Calculations on Co2 Ir5 Rh4 (space group No. 12) with r2SCAN yield a principal EFG component V<sub>zz</sub> at the Co site of 2.15 ×10²¹ V/m², an absolute value of the nuclear quadrupole coupling constant of cobalt of 21.9 MHz and a highest-frequency Co NQR line of 4.67 MHz.
Calculations on C<sub>6</sub>H<sub>2</sub>ClN<sub>3</sub>O<sub>6</sub> (space group No. 14) with r²SCAN+rVV10 yield a principal EFG component V<sub>zz</sub> at the Cl site of 38.8 ×10²¹ V/m², an EFG asymmetry parameter η at the Cl site of 0.21, an absolute value of the nuclear quadrupole coupling constant of chlorine of 76.6 MHz and a highest-frequency Cl NQR line of 38.6 MHz.